DFT results

Crystal; Space group; Case; Theory; Remark; Result; expt.
zinc-blende CdSe; F-43m; -; HSE06; -; computed band gap 1.52 eV; band gap 1.7 eV (sphalerite, 300 K, direct)
Li2GeI4; I4/mmm; -; LDA; -; mean electron effective mass 0.14 m_e; -
Cu2ZnSiSe2Te2; C2; -; r2SCAN; -; "lattice constant a 12.78 Å; lattice constant b 5.761 Å; lattice constant c 5.737 Å; density 5.538 g/cm³; mean distance to the nearest neighbour 2.425 Å; β of the conventional cell 115.9 °"; -
Pb3ZrF10; Cmcm; -; HSE06; -; computed band gap 6.14 eV; -
KCdAu3(CN)6; P312; -; r2SCAN; -; "electrons per atom (filled shells, K 3p) 6.0; band centre from the valence band top (filled shells, K 3p) -12.40 eV; electrons per atom (filled shells, Cd 4d) 9.9; band centre from the valence band top (filled shells, Cd 4d) -7.05 eV; electrons per atom (filled shells, Au 5d) 9.5; band centre from the valence band top (filled shells, Au 5d) -2.69 eV"; -
Y4Ni2Pd; I-42d; -; r2SCAN; -; "states at the Fermi level per eV per atom of its element (Y 4d) 0.64; states at the Fermi level per eV per atom of its element (Ni 3d) 0.24; states at the Fermi level per eV per atom of its element (Pd 4d) 0.13"; -
YZnSbO; P4/nmm; -; r2SCAN; -; "elastic constant (C11) 170 GPa; elastic constant (C12) 31.1 GPa; elastic constant (C13) 40.8 GPa; elastic constant (C33) 108 GPa; elastic constant (C44) 16.0 GPa; elastic constant (C66) 32.1 GPa"; -
film of orthorhombic Ca2Ge (100) on anti-Ruddlesden–Popper Ca4Bi2O (001); -; -; r²SCAN+rVV10; -; "work of separation 1.05 J/m²; shortest distance across 2.99 Å; interface dipole -1.49 eV"; -
Y2HfN3; Immm; -; r2SCAN; -; phonon-limited resistivity at 300 K 16.0 μΩ cm; -
HfO2; P42/nmc; -0.8% uniaxial strain along [110]; PBEsol; -; "energy relative to the unstrained cell 1.106 meV/atom; uniaxial stress, positive in tension -3.787 GPa"; -
AgAl3As2Te2; P-4m2; -; r²SCAN+rVV10 and r²SCAN; signs depend on the cell's orientation; "piezoelectric stress coefficient (e15) 0.01 C/m²; piezoelectric stress coefficient (e31) 0.05 C/m²"; -
Ti5VSb2; P-4m2; -; r2SCAN; -; states at the Fermi level 1.06 per eV per atom; -
SrPdZnSi2; I-4m2; -; r2SCAN; -; "colour CIELAB (L*) 69; colour CIELAB (a*) -3; colour CIELAB (b*) -4; colour CIELAB (C*) 5"; -
TiV5Au2; P-4m2; -; r2SCAN; -; states at Fermi level with spin-orbit coupling 0.91 per eV per atom; -
BaBi2O4; C2/m; pressurized to 4.5 GPa; MACE-MPA-0+D3(BJ) (machine-learned potential); -; lowest optical phonon at the zone centre (negative if imaginary) 44.03 cm⁻¹; -
ZrGeSi; P-6m2; -; r2SCAN; -; "root-mean-square Fermi velocity 7.99 10⁵ m/s; plasma frequency along a 6.99 eV; plasma frequency along b 6.99 eV; plasma frequency along c 6.82 eV"; -
BiGa3S2Te4; R3m; -; rVV10; -; lowest optical phonon at the zone centre (negative if imaginary) -68.50 cm⁻¹; -
bridgmanite (magnesium metasilicate); Pnma; silicon-on-magnesium antisite (Si_Mg); r²SCAN with HSE06 band edges; further charges may be stable; "unpaired electrons (charge +2) 0.00; unpaired electrons (charge +1) 1; unpaired electrons (charge 0) 0.00; unpaired electrons (charge -2) 0.00"; -
CsNO2; P3121; O vacancy; r²SCAN with HSE06 band edges; -; "transition level above valence band (+1/0) 1.65 eV; transition level below conduction band (+1/0) 2.64 eV"; -
CoP3 (cobalt triphosphide); Im-3; electrons; HSE06+SOC; -; "Seebeck coefficient at 600 K (doping 1e+18 per cm³) 26 μV/K; Seebeck coefficient at 600 K (doping 1e+19 per cm³) -247 μV/K; Seebeck coefficient at 600 K (doping 1e+20 per cm³) -228 μV/K; Seebeck coefficient at 600 K (doping 1e+21 per cm³) -118 μV/K"; -
Sc3Rh4In; R-3m; -; r2SCAN; -; "elastic constant (C11) 246 GPa; elastic constant (C12) 112 GPa; elastic constant (C13) 114 GPa; elastic constant (C33) 242 GPa; elastic constant (C44) 74.5 GPa; elastic constant (C14) 3.3 GPa"; -
(010) V5Mo2 surface; C2/m; top layer V5Mo2, then V5Mo2; r2SCAN; -; "outer atoms move out from slab middle (V) -0.10 Å; outer atoms move out from slab middle (Mo) -0.03 Å"; -
(01-12) InAl(BO3)2 surface; R-3; -; r2SCAN; -; surface energy 1.25 J/m2; -
SrYMg2Au4; R-3m; -; r2SCAN; -; "mean Bader basin volume (Sr) 19.8 Å³; mean Bader basin volume (Y) 15.4 Å³; mean Bader basin volume (Mg) 7.1 Å³; mean Bader basin volume (Au) 33.2 Å³"; -